DFT results

crystal & theory & free energy of grain boundary segregation [eV] & E_seg,min [eV] & volume change per dissolved impurity atom [Å³] \\
\hline
solid solution of rhodium in molybdenum at a temperature of 400 K & r²SCAN & -1.289 & -1.750 & -1.687 \\